Calculated properties

Pbcm TlF(100) on Fm-3m CdO(100)
functional: r2SCAN+rVV10
ideal work of separation (W$_{sep}$): 0.458 J m-2
shortest interfacial contact distance: 3.13 Å
interface dipole potential step ΔV: 0.0135 eV

film of δ-Ni$_2$Si (001) on monoclinic MgWO$_4$ (110)
functional: r2SCAN+rVV10
shortest interfacial contact distance: 1.88 Å
interface dipole potential step ΔV: 0.169 eV

YHfNi$_2$Al$_4$ [Amm2, No. 38]
functional: r2SCAN meta-GGA
total DOS at the Fermi energy calculated with SOC: 0.26 per eV per atom
cohesive energy E$_c$ including the spin-orbit interaction: 4.84 eV per atom

Tl$_4$CeS$_4$ [C2/m, No. 12]
functional: r2SCAN+rVV10
distance to the convex hull: 0.0 meV per atom
atomization energy per atom: 3.90 eV per atom
D$_{calc}$: 7.21 g/cm3
E$_{form}$ (SOC): -0.953 eV per atom

BaPdSb$_2$ [Cmcm, No. 63]
functional: r2SCAN meta-GGA
plasma frequency ω$_p$: 3.5 eV
v$_F$,rms: 0.69 ×10⁶ m/s
spin-summed density of states at the Fermi energy: 0.28 per eV per atom
total e–ph coupling constant: 0.37
transport EPC parameter: 0.37
median phonon energy weighted by α_tr²F(ω)/ω: 8.8 meV

Li$_3$PS$_4$ (lithium tetrathiophosphate) [P$\bar{4}$3m, No. 215]
functional: r2SCAN-L
calculated lowest direct band-gap energy E$_{dir}$: 1.814 eV

NiCu3 [Imm2]
functional: r2SCAN meta-GGA
closest Cu–Cu contact distance: 2.50 Å
Ni–Cu nearest-neighbor distance: 2.50 Å

RbAuO [I4/mmm, No. 139]
functional: r2SCAN meta-GGA
wavenumber ν̃ of the most intense IR line: 529 cm⁻¹
I$_{IR}$ of the strongest band: 402 km/mol
summed IR intensity ΣI_IR: 566 km/mol
highest polar LO phonon frequency: 565 cm⁻¹

V$_2$WRu [P4/mmm, No. 123]
functional: r2SCAN meta-GGA
reflection dip wavelength λ$_{dip}$: 410 nm
reflectance at the dip: 59 %

cubic KY$_3$F$_{10}$, $\mathrm{Mg_{Y}}$, growth conditions most conducive to defect formation
functional: r2SCAN with HSE06 band edges
defect formation energy of the 0 charge state for E$_F$ at the valence band edge: 0.98 eV
defect formation energy of the -1 charge state for E$_F$ at the valence band edge: 4.12 eV

CrPd$_6$Au [P4/mmm, No. 123]
functional: r2SCAN meta-GGA
ħω_p: 3.58 eV
root-mean-square Fermi velocity: 2.60 ×10⁵ m/s
electrical resistivity times electron MFP: 11.9 ×10⁻¹⁶ Ω m²
min. plasma freq.: 2.72 eV
ħω_p (max): 3.94 eV
ρ × λ (best axis): 10.6 ×10⁻¹⁶ Ω m²

trirutile zinc tantalate
functional: TASK
hole conductivity effective mass (directional harmonic mean): 1.887 mₑ
median optical transition energy: 8.576 eV

TiNb$_5$ [C2/m, No. 12], $\mathrm{W_{Ti}}$, 1 out of 4
functional: DFT (PBEsol)
density of states within about 0.4 eV of the Fermi energy: 1.390 states/eV per atom

La2YP2 [P4/mbm]
functional: r2SCAN+rVV10
⟨V$_{Bader}$⟩(La): 23.2 Å^3
⟨V$_{Bader}$⟩(Y): 23.4 Å^3
⟨V$_{Bader}$⟩(P): 28.8 Å^3

BaZnBiAs [I4/mmm, No. 139]
functional: r2SCAN+rVV10
electronic density of states at the Fermi level N(E$_F$): 0.12 per eV per atom

Y2PSe [Pmmn]
functional: r2SCAN meta-GGA
⟨V$_{Bader}$⟩(Y): 15.5 Å^3
⟨V$_{Bader}$⟩(P): 30.9 Å^3
⟨V$_{Bader}$⟩(Se): 31.8 Å^3

CaV2O4 [C2221], (001) surface, ending in CaO over O, from the bulk band edges
functional: r2SCAN+U
VBM depth below vacuum: 2.71 eV

Ba$_2$Pt$_4$CuSb$_3$ [P$\bar{4}$m2, No. 115], Sb-121 Moessbauer spectrometry
functional: r2SCAN meta-GGA
average Mössbauer isomer shift (IS) referenced to InSb: 1.25 mm/s

Zr$_5$S$_4$ [I4/m, No. 87]
functional: r2SCAN meta-GGA
remark: metallic, and in good metals electrons carry most of the heat
Pugh's ratio B/G: 4.10
speed of sound (longitudinal): 4.90 km s⁻¹
transverse speed of sound: 2.10 km s⁻¹
average speed of sound: 2.37 km s⁻¹
Debye temperature T$_D$: 258 K
minimum lattice thermal conductivity: 0.67 W/(m·K)

Ti2Pd9Te [P4/mmm]
functional: r2SCAN meta-GGA
calculated band gap in the presence of spin-orbit coupling: 0.00 eV

Sr$_2$MnS$_3$ [Pnma, No. 62]
functional: r2SCAN meta-GGA
energy offset ΔE to the next same-spin valence band: 0.00 eV

AgMg$_2$InS$_4$ [Cmmm, No. 65]
functional: r2SCAN meta-GGA
formation energy: -1.08 eV per atom

Ca$_2$Ir$_3$O$_8$ [C2/m, No. 12]
functional: r2SCAN meta-GGA
Ir–O nearest-neighbor distance: 1.97 Å
Ca–O nearest-neighbor distance: 2.32 Å

Sb$_2$SSe$_2$, two-dimensional (2D) nanosheet, bilayer, 0° twist, Se atop Se
functional: optB88-vdW
E$_{vac}$ − E$_{CBM}$: 5.11 eV

ScPd7Ge2 [I4/mmm]
functional: r2SCAN meta-GGA
ħω_p: 3.96 eV
root-mean-square Fermi velocity: 5.83 ×10⁵ m/s
electrical resistivity times electron MFP: 19.9 ×10⁻¹⁶ Ω m²
min. plasma freq.: 3.80 eV
ħω_p (max): 4.04 eV
ρ × λ (best axis): 19.5 ×10⁻¹⁶ Ω m²

Rb$_2$SrCuF$_6$ [I4/mmm, No. 139]
functional: r2SCAN meta-GGA
V/N: 16.9 Å3/atom

Y$_4$SeS$_2$ [R$\bar{3}$m, No. 166], (11$\bar{2}$0)-oriented surface, film 9.6 angstroms in thickness
functional: r2SCAN meta-GGA
work function: 2.76 eV

MgHfZr$_6$ [P4/mmm, No. 123]
functional: r2SCAN meta-GGA
remark: metallic, and in good metals electrons carry most of the heat
Pugh's ratio B/G: 2.20
speed of sound (longitudinal): 4.51 km s⁻¹
transverse speed of sound: 2.40 km s⁻¹
average speed of sound: 2.68 km s⁻¹
Debye temperature T$_D$: 281 K
minimum lattice thermal conductivity: 0.64 W/(m·K)

Ca$_{10}$VO$_4$(PO$_4$)$_5$F$_2$ [Pm, No. 6]
functional: r2SCAN meta-GGA
density-of-states mass of conduction electrons: 26 mₑ
300 K effective density of conduction-band states N$_C$: 3.3e+21 cm⁻³
ΔE to next CB: 0.02 eV
hole effective mass: 21 mₑ
valence-band density-of-states effective mass: 13 mₑ
N$_v$ at 300 K: 1.1e+21 cm⁻³

SrZnAsF [P4/nmm, No. 129]
functional: r2SCAN meta-GGA
electron occupation of the 2p subshell per fluorine atom: 5.8
mean energy of the filled fluorine 2p states measured from the valence band edge: -6.11 eV

K$_2$Ag$_2$PuS$_4$ [C2/m, No. 12]
functional: r2SCAN meta-GGA
distance to the convex hull: 0.0 meV per atom
atomization energy per atom: 3.73 eV per atom
D$_{calc}$: 5.05 g/cm3
E$_{form}$ (SOC): -1.236 eV per atom

PtS$_2$O$_6$F$_2$ [P$\bar{3}$, No. 147]
functional: r2SCAN+rVV10
average on-site IFC (Pt): 196 N/m
average on-site IFC (S): 1234 N/m
average on-site IFC (O): 383 N/m
average on-site IFC (F): 218 N/m